Computed values

## Ag₂ScInO₄ [No. 164], holes in the valence band
HSE06+SOC results
Seebeck coefficient at 900 K (doping 1e+18 per cm³): 825 μV/K
Seebeck coefficient at 900 K (doping 1e+19 per cm³): 626 μV/K
Seebeck coefficient at 900 K (doping 1e+20 per cm³): 428 μV/K
Seebeck coefficient at 900 K (doping 1e+21 per cm³): 232 μV/K

## Co₅Pt [No. 189]
r²SCAN results
density: 11.74 g/cm³
cohesive energy: 4.89 eV/atom
states at Fermi level: 0.81 per eV per atom

## P6₃mc BeO(0001)A with a Pm3̄m PrHg(111) overlayer
r²SCAN+rVV10 results
shortest distance across: 2.46 Å
interface dipole: 0.08 eV

## gittinsite (CaZrSi₂O₇)
r²SCAN results
remark: signs depend on the cell's orientation
Pockels coefficient (r12): -0.21 pm/V
Pockels coefficient (r61): 0.13 pm/V

## NaYZn₂Te₄ [No. 164]
HSE06 with spin-orbit coupling where it matters, at 300 K results
density-of-states mass of the electrons in HSE06: 1.08 mₑ

## Na₂CeSnSe₄ [No. 10]
r²SCAN+rVV10 results
electrons per atom (filled shells, Ce 5d): 1.9
electrons per atom (filled shells, Ce 4f): 1.1
band centre from the Fermi level (filled shells, Ce 4f): -0.51 eV
electrons per atom (filled shells, Sn 5s): 1.7
band centre from the Fermi level (filled shells, Sn 5s): -5.98 eV
electrons per atom (filled shells, Sn 5p): 1.8

## SrAcS₂ [No. 166]
r²SCAN results
volume: 27.9 Å³/atom

## InSb, uniaxial [001] strain of +2.4%, laterally clamped
WC results
energy relative to the unstrained cell: 3.174 meV/atom
uniaxial stress, positive in tension: 1.424 GPa

## Hf₆TaNbAl₄ [No. 12]
rev-vdW-DF2 results
remark: doubtful: it includes the strain energy of another functional's geometry
energy of formation: -0.27 eV/atom

## Ni3In2Te2 [R-3m]
r²SCAN results
absorption of a small sphere in water (400 to 700 nm): 14 μm²/μm³
absorption of a small sphere in water (700 to 1350 nm): 6.0 μm²/μm³

## V₃Co₂Rh₃ [No. 47]
r²SCAN results
resistivity times mean free path along worst axis: 21.8 ×10⁻¹⁶ Ω m²

## RbK₃Au₂As₂ [No. 6]
r²SCAN+rVV10 results
energy above hull: 4 meV/atom
cohesive energy: 2.76 eV/atom
density: 5.26 g/cm³
formation energy with spin-orbit coupling: -0.590 eV/atom

## GaSbO₄ [No. 109], temp. 600 K
r²SCAN results
median free path (heat carriers): 27 nm
median speed (heat carriers): 3.9 km/s
median lifetime (heat carriers): 6.5 ps

## Ni2BC [Amm2], 1 + 1 superlattice
r²SCAN results
energy of formation: 0.16 eV/atom

## Li₁₄Mn₂S₉ [No. 147]
r²SCAN results
mean field temperature: 2.8 K
Curie Weiss temperature: -8.3 K
magnon bandwidth: 0.48 meV

## Ni₁₂PtSb₃ [No. 123]
r²SCAN results
electrons per atom (filled shells, Sb 5p): 3.6
band centre from the Fermi level (filled shells, Sb 5p): -5.41 eV

## glassy Si₀.₇₃Al₀.₂₇Ox
a learned potential results
density: 2.299 g/cm³
number density: 68.847 atoms/nm³
mean coordination of the cations: 4.042

## τ-MnAl
r²SCAN-L results
energy of formation: -0.38 eV/atom
measured: MnAl (phase not stated): formation enthalpy -43.4 kJ/mol

## BaMg₂PdGa [No. 123]
r²SCAN results
electrons per atom (filled shells, Ga 4p): 2.9
band centre from the Fermi level (filled shells, Ga 4p): -2.07 eV

## Ni₂TeSe [No. 38]
r²SCAN results
width of hyperbolic range: 0.00 eV
mean interband ε2 from 800 to 2500 nm: 40

## alpha-NaFeO2-type KBiSe₂, (101̄4) surface, terminated by Se over KBi, from the bulk band edges
HSE06 results
surface ionization energy: 5.08 eV

## Ca₅BiP₂ [No. 140]
r²SCAN+rVV10 results
bulk modulus: 44 GPa

## CdGa₂SnAs₄ [No. 121]
PBEsol results
remark: without LO-TO splitting
top optical phonon: 244 cm-1

## Pb₃Be₄S₃Te₄ [No. 160]
MGGAC results
theoretical band gap: 0.00 eV